{"compound": "Sc₃Mg₄Al", "space_group": "Immm", "system": "(001) face, terminated by Mg over Sc and, on the other side, terminated by Mg over Mg", "method": "r2SCAN meta-GGA", "averaged surface energy E_surf [J/m^2]": 0.92, "mean direction-averaged surface stress (tensile positive) [N/m]": 0.4}
{"compound": "Pt2NiGe", "space_group": "Fmmm", "system": "(001) surface, ending in Ge over 2 Pt and, on the other side, ending in Pt2Ni2 over Ge", "method": "r2SCAN meta-GGA", "averaged surface energy E_surf [J/m^2]": 2.00, "mean direction-averaged surface stress (tensile positive) [N/m]": 3.6}
{"compound": "HfV₂", "space_group": "I4₁22", "system": "(101) face, terminated by 3 V over Hf and, on the other side, terminated by Hf over V", "method": "r2SCAN meta-GGA", "averaged surface energy E_surf [J/m^2]": 2.14, "mean direction-averaged surface stress (tensile positive) [N/m]": -0.1}
{"compound": "CeAuGe", "space_group": "P6₃mc", "system": "(10-12) face, terminated by Au over Ge and 2 Ce and, on the other side, terminated by Ge over Au and 2 Ce", "method": "r2SCAN meta-GGA", "averaged surface energy E_surf [J/m^2]": 1.07, "mean direction-averaged surface stress (tensile positive) [N/m]": 0.9}
{"compound": "MgNb₃O₈", "space_group": "Cm", "system": "(40-1) face, terminated by 0.5 O (out of 2 O) over O and, on the other side, terminated by 1.5 O (out of 2 O) over Nb", "method": "r2SCAN meta-GGA", "averaged surface energy E_surf [J/m^2]": 0.78, "mean direction-averaged surface stress (tensile positive) [N/m]": 2.1}
{"compound": "PdSi₂", "space_group": "Cmce", "system": "(100) face, terminated by a half-occupied layer of Pd over 2 Si", "method": "r2SCAN meta-GGA", "averaged surface energy E_surf [J/m^2]": 1.06, "mean direction-averaged surface stress (tensile positive) [N/m]": 2.2}
{"compound": "ScCo₆Al₅", "space_group": "Cmmm", "system": "(021) face, terminated by Sc over Co and, on the other side, terminated by Co over Al, Co and Al", "method": "r2SCAN meta-GGA", "averaged surface energy E_surf [J/m^2]": 2.40, "mean direction-averaged surface stress (tensile positive) [N/m]": 1.9}
{"compound": "Ta₇Nb₂", "space_group": "P-3m1", "system": "(0001) face, terminated by Nb over Ta and, on the other side, terminated by Ta over Ta and Ta", "method": "r2SCAN meta-GGA", "averaged surface energy E_surf [J/m^2]": 2.75, "mean direction-averaged surface stress (tensile positive) [N/m]": 1.2}
{"compound": "A15 Ta₃Sb", "system": "(110) face, terminated by Sb over Ta and, on the other side, terminated by Ta over Ta and Ta", "method": "r2SCAN meta-GGA", "averaged surface energy E_surf [J/m^2]": 2.08, "mean direction-averaged surface stress (tensile positive) [N/m]": 3.3}
{"compound": "ordered NiGe₀.₇₅Si₀.₂₅", "space_group": "Pm", "system": "(100) face, terminated by Ge over Ni and, on the other side, terminated by Ge over 2 Ni", "method": "r2SCAN meta-GGA", "averaged surface energy E_surf [J/m^2]": 1.93, "mean direction-averaged surface stress (tensile positive) [N/m]": 2.4}
{"compound": "Ag₅AsSe₄", "space_group": "P1", "system": "(01-1) face, terminated by Ag over Se and, on the other side, terminated by Se over As", "method": "r²SCAN+rVV10", "averaged surface energy E_surf [J/m^2]": 0.56, "mean direction-averaged surface stress (tensile positive) [N/m]": -0.2}
{"compound": "CrMnAl", "space_group": "I4mm", "system": "(101) face, terminated by Cr over Al and, on the other side, terminated by Mn over Al", "method": "r2SCAN meta-GGA", "averaged surface energy E_surf [J/m^2]": 1.86, "mean direction-averaged surface stress (tensile positive) [N/m]": 1.1}